First-principles data

1. Rb2Hg2PdCl8 [C2/m], holes: r²SCAN + spin-orbit coupling (remark: The holes are so heavy that they may hop rather than move in bands, which the calculation assumes) S at carrier concentration 1e+18 cm⁻³ and T = 900 K 760 μV K⁻¹, S at carrier concentration 1e+19 cm⁻³ and T = 900 K 565 μV K⁻¹, S at carrier concentration 1e+20 cm⁻³ and T = 900 K 366 μV K⁻¹, S at carrier concentration 1e+21 cm⁻³ and T = 900 K 162 μV K⁻¹
2. AlInO₃ [P6₃/mmc, #194], n-type carriers: r²SCAN + spin-orbit coupling S at carrier concentration 1e+18 cm⁻³ and T = 900 K -481 μV K⁻¹, S at carrier concentration 1e+19 cm⁻³ and T = 900 K -286 μV K⁻¹, S at carrier concentration 1e+20 cm⁻³ and T = 900 K -119 μV K⁻¹